Computed values

- ordered Cd₀.₇₅Zn₀.₂₅S [No. 65]: PBEsol cell volume V (16 atoms) 301.9 Å³
- La₂GaAl₂Sb [No. 187]: PBEsol conventional cell volume 147.4 Å³, number of atoms in the cell 6
- BaPb₃Se₄ [No. 65]: PET-OMAD-S (machine-learned potential) unit cell volume 482.9 Å³, number of atoms in the cell 16, volume per atom 30.18 Å³
- ZrGeTe4 [Cmc21]: MS2 unit-cell volume (24 atoms) 713.0 Å³, volume per atom 29.71 Å³
- TmIr3B2 [P6/mmm]: r²SCAN unit cell volume (Z = 1) 79.20 Å³
- InPb [No. 166]: PBE volume of the unit cell (hexagonal axes, 6 atoms) 179.9 Å³
- Sr2SnGe [P21/m]: r²SCAN conventional cell volume 254.8 Å³, number of atoms in the cell 8
- LaRu₂P [No. 63]: r²SCAN cell volume 291.8 Å³, number of formula units Z 4
- CoNi₃Ag₂ [No. 10]: PBEsol unit-cell volume (Z = 1) 75.21 Å³, volume per atom 12.53 Å³
- ScAgAlSn [No. 47]: PBEsol unit cell volume (Z = 1) 75.68 Å³, volume per atom 18.92 Å³
- PbZn3S3Te [P3m1]: r²SCAN+rVV10 unit cell volume (8 atoms) 197.4 Å³
- Mn3Ga2O8 [C2/m]: r²SCAN+U volume of the conventional unit cell 276.6 Å³, number of formula units Z 2